Calculations on the palladium tin ruthenium telluride Pd₂SnRuTe₆ [P2₁/c] with r²SCAN+rVV10 yield a volume of the conventional unit cell of 1937 Å³ and a number of formula units Z of 8. With PET-OMat-S (machine-learned potential), we obtain for the scandium nitride Sc₂N [I4₁/amd] a volume of the conventional unit cell of 193.7 Å³ and a number of formula units Z of 4. Calculations on the calcium aluminum arsenide Ca₃AlAs₃ [Pnma] with r²SCANh yield a volume of the conventional unit cell of 686.6 Å³ and a number of formula units Z of 4. Calculations on CdInS₂Cl [P2/m] with PET-MAD-S 1.6 (machine-learned potential) yield a volume of the conventional unit cell (5 atoms) of 120.0 Å³. Calculations on the barium cobalt osmium oxide Ba₂CoOsO₆ [I4/mmm] with r2SCAN meta-GGA (remark: not the ground state; doubtful) yield a volume of the conventional unit cell of 259.6 Å³, a number of formula units Z of 2 and a volume per atom of 12.98 Å³. Calculations on B2 LuIr [Pm-3m] with r2SCAN meta-GGA yield a volume of the conventional unit cell of 37.34 Å³ and a number of formula units Z of 1. Calculations on rhombohedral RbGeI₃ with r²SCAN+rVV10 yield a volume of the conventional unit cell (hexagonal axes) of 618.8 Å³ and a number of formula units Z of 3. Calculations on Na₃TeF [Pm-3m] with MACE-MPA-0 (machine-learned potential) yield a volume of the conventional unit cell of 106.8 Å³ and a number of formula units Z of 1. With r²SCAN+SOC, we obtain for Ba₃As₂P₄N₈O₆ [P-1] a volume of the conventional unit cell of 315.6 Å³ and a number of formula units Z of 1. Calculations on Sb₂Se₂S [Pnma] with r²SCAN+D4 yield a volume of the conventional unit cell (Z = 4) of 549.6 Å³ and a volume per atom of 27.48 Å³. Calculations on In₂Al₂AsSb₃ [Pmm2] with DFT (PBEsol) yield a volume of the conventional unit cell of 241.0 Å³ and a number of formula units Z of 1. Calculations on K2TaCl6 [Fm-3m] with SevenNet-l3i5 (machine-learned potential) yield a volume of the conventional unit cell (Z = 4) of 1063 Å³.